Calculated properties

According to r2SCAN meta-GGA, LuMn3B2 (space group P6/mmm) has a net magnetisation of 6.61 μB per formula unit.